Calculated properties

Formula; Space group; Method; Threshold energy for direct absorption of 1 per micrometer [eV]; Calculated absorption edge offset above Eg [eV]; Threshold energy for direct absorption of 10 per micrometer [eV]; Linear absorption coefficient (direct transitions, 589 nm) [per μm]; Limiting efficiency of a 0.5-micrometre-thick solar cell based on the direct absorption spectrum [%]
NaNpO₃ (sodium neptunium oxide); #9; r2SCAN shifted to the HSE06 gap; 3.03; 0.17; 3.29; 0.00; 4.1
KLiWO₄·H₂O; #61; r2SCAN shifted to the HSE06 gap; 6.83; 0.03; 6.90; 0.00; 0.0
YSbO₄; #15; r2SCAN shifted to the HSE06 gap; 4.40; 0.28; 5.28; 0.00; 0.0
Rb₂KCrF₆ (rubidium potassium chromium fluoride); #87; r2SCAN+U shifted to the HSE06 gap; 8.53; 2.69; 8.75; 0.00; 0.0
Mg8B5N10I; Imma; r2SCAN shifted to the HSE06 gap; 4.95; 1.02; 6.04; 0.00; 0.0
C12H14MoO3Si; P-1; r2SCAN+rVV10 shifted to the HSE06 gap; 3.76; 0.03; 3.82; 0.00; 0.4
C₉H₆O₃W; #11; r2SCAN+rVV10 shifted to the HSE06 gap; 3.63; 0.08; 3.74; 0.00; 0.8
Rb₂LiCaCl₅ (rubidium lithium calcium chloride); #36; r2SCAN+rVV10 shifted to the HSE06 gap; 6.80; 0.24; 7.57; 0.00; 0.0
N₂H₇GaF₄; #12; r2SCAN+rVV10 shifted to the HSE06 gap; 7.65; 0.32; 8.75; 0.00; 0.0
GaSnTaO₆ (gallium tin tantalum oxide); #163; r2SCAN shifted to the HSE06 gap; 4.81; 0.29; 5.36; 0.00; 0.0
RbTlBeBr₄ (rubidium thallium beryllium bromide); #11; r2SCAN shifted to the HSE06 gap+SOC; 4.79; 0.15; 4.82; 0.00; 0.0
BaAcNpO₆ (barium actinium neptunium oxide); #163; r2SCAN shifted to the HSE06 gap+SOC; 2.89; 0.08; 4.56; 0.00; 5.2
BaSr₂TiO₅ (barium strontium titanium oxide); #71; r2SCAN shifted to the HSE06 gap; 4.52; 0.21; 4.79; 0.00; 0.0
Al₂Rb₂Si₃O₁₀; #43; r2SCAN shifted to the HSE06 gap; 7.35; 0.83; 8.31; 0.00; 0.0
RaFr₂P₂O₆; #166; r2SCAN shifted to the HSE06 gap; 5.97; 0.60; 6.78; 0.00; 0.0
CaBaGeS₄; #11; r2SCAN+rVV10 shifted to the HSE06 gap; 3.66; 0.22; 4.53; 0.00; 0.5
C₆H₁₆MgO₈; #14; r2SCAN+rVV10 shifted to the HSE06 gap; 7.28; 0.03; 7.53; 0.00; 0.0
BiMnInO₆ (bismuth manganese indium oxide); #163; r2SCAN+U shifted to the HSE06 gap; 2.97; 0.23; 3.40; 0.00; 4.7
C₁₅H₁₅N₃O₃S; #2; r2SCAN+rVV10 shifted to the HSE06 gap; 4.19; 0.04; 4.22; 0.00; 0.0
BaAl2Si2O8; P21/c; r2SCAN shifted to the HSE06 gap; 7.71; 1.01; 8.30; 0.00; 0.0
tetragonal lithium indium oxide; -; r2SCAN shifted to the HSE06 gap; 4.14; 0.75; 4.53; 0.00; 0.0
CH₄N₄O₂; #43; r2SCAN+rVV10 shifted to the HSE06 gap; 4.73; 0.28; 4.75; 0.00; 0.0
C₇H₁₃InO₂; #2; r2SCAN+rVV10 shifted to the HSE06 gap; 4.03; 0.13; 4.11; 0.00; 0.0
nickel diselenite; #15; r2SCAN+U+rVV10 shifted to the HSE06 gap; 3.94; 0.29; 4.75; 0.00; 0.1